With r2SCAN0, we obtain for Bi12TiO20 [I23] a compression modulus of 65 GPa.